MnAl4O7 (space group C2/c)
functional: PBE+U
unit cell volume (Z = 4): 578.9 Å³